First-principles data

## Ga3ZnNd (#119)
DFT (r2SCAN) results
unit-cell volume (10 atoms): 191.2 Å³
volume per atom: 19.12 Å³